At the PBE level, Mg2Zn2S3Se [Amm2, #38] (under biaxial strain of -2% in the (100) plane) shows a d_max from S to its first coordination shell of 2.462 angstrom and a perpendicular strain ε_⊥ along the (100) normal of 1.656 %.